crystal  symmetry  theory  result
monoclinic O5 Rb1 Ti1 U1  C2/c  r²SCAN+U  electron DOS effective mass 4.7 m₀; effective DOS N$_{c}$ (T = 300 K) 2.6e+20 cm^-3; CB1–CB2 separation within the CBM spin channel 0.02 eV; m$_{dh}$* 36 m₀; effective valence band density of states (300 K) 5.4e+21 cm^-3; energy offset ΔE to the next same-spin valence band 1.10 eV
C₅H₉DyN₂O₈  #20  r²SCAN+rVV10  electron DOS effective mass 9.0 m₀; effective DOS N$_{c}$ (T = 300 K) 6.8e+20 cm^-3; energy of the next conduction band above the lowest one 0.01 eV; hole mass 6.3 m₀; m$_{dh}$* 6.9 m₀; effective valence band density of states (300 K) 4.5e+20 cm^-3
OsOCl3  P42/mnm  r²SCAN+rVV10  electron DOS effective mass 9.1 m₀; effective DOS N$_{c}$ (T = 300 K) 6.9e+20 cm^-3; CB1–CB2 separation within the CBM spin channel 0.00 eV; hole mass 1.2 m₀; m$_{dh}$* 6.1 m₀; effective valence band density of states (300 K) 3.8e+20 cm^-3
Ag2F5  P-1  DFT-r2SCAN  electron DOS effective mass 1.9 m₀; effective DOS N$_{c}$ (T = 300 K) 6.4e+19 cm^-3; CB1–CB2 separation within the CBM spin channel 0.23 eV; energy separation to the opposite-spin conduction band minimum 0.10 eV; hole mass 2.8 m₀; m$_{dh}$* 2.1 m₀
monoclinic La2 Ni1 O6 Tl1  P2$_{1}$/c  r²SCAN+U  electron DOS effective mass 3.0 m₀; effective DOS N$_{c}$ (T = 300 K) 1.3e+20 cm^-3; CB1–CB2 separation within the CBM spin channel 0.00 eV; energy separation to the opposite-spin conduction band minimum 1.15 eV; hole mass 1.2 m₀; m$_{dh}$* 0.97 m₀
rhombohedral Cr3 K3 O8 Ti1  R-3m  r²SCAN+U  electron DOS effective mass 2.7 m₀; effective DOS N$_{c}$ (T = 300 K) 1.1e+20 cm^-3; CB1–CB2 separation within the CBM spin channel 0.05 eV; hole mass 6.8 m₀; m$_{dh}$* 11 m₀; effective valence band density of states (300 K) 8.9e+20 cm^-3
orthorhombic Au1 La1 S2 Se1 Sr1  Cmcm  r²SCAN+rVV10  electron DOS effective mass 0.36 m₀; effective DOS N$_{c}$ (T = 300 K) 5.4e+18 cm^-3; energy of the next conduction band above the lowest one 0.15 eV; hole mass 1.2 m₀; m$_{dh}$* 2.1 m₀; effective valence band density of states (300 K) 7.8e+19 cm^-3
cervantite (diantimony tetroxide)  -  DFT-r2SCAN  electron DOS effective mass 1.4 m₀; effective DOS N$_{c}$ (T = 300 K) 3.9e+19 cm^-3; energy of the next conduction band above the lowest one 0.00 eV; hole mass 3.1 m₀; m$_{dh}$* 3.1 m₀; effective valence band density of states (300 K) 1.4e+20 cm^-3
monoclinic F1 Na1 O4 S1 Zn1  C2/c  DFT-r2SCAN  electron DOS effective mass 0.51 m₀; effective DOS N$_{c}$ (T = 300 K) 9.2e+18 cm^-3; energy of the next conduction band above the lowest one 2.46 eV; hole mass 3.8 m₀; m$_{dh}$* 10 m₀; effective valence band density of states (300 K) 8.2e+20 cm^-3
monoclinic Dy1 Pr1 Rb2 Te4  P2/m  r²SCAN+rVV10  electron DOS effective mass 0.99 m₀; effective DOS N$_{c}$ (T = 300 K) 2.5e+19 cm^-3; energy of the next conduction band above the lowest one 0.03 eV; hole mass 0.54 m₀; m$_{dh}$* 1.1 m₀; effective valence band density of states (300 K) 2.7e+19 cm^-3
triclinic Au2 Ba1 S6 Te2  P-1  r²SCAN+rVV10  electron DOS effective mass 2.5 m₀; effective DOS N$_{c}$ (T = 300 K) 9.9e+19 cm^-3; energy of the next conduction band above the lowest one 0.30 eV; hole mass 1.4 m₀; m$_{dh}$* 2.5 m₀; effective valence band density of states (300 K) 9.8e+19 cm^-3
orthorhombic Ni1 O9 P3  Pccn  r²SCAN+U  electron DOS effective mass 4.8 m₀; effective DOS N$_{c}$ (T = 300 K) 2.6e+20 cm^-3; CB1–CB2 separation within the CBM spin channel 0.60 eV; hole mass 3.2 m₀; m$_{dh}$* 4.1 m₀; effective valence band density of states (300 K) 2.1e+20 cm^-3